Simulation summary

## Co9ZrY2 [R-3m]
r2SCAN results
states at the Fermi level: 1.14 per eV per atom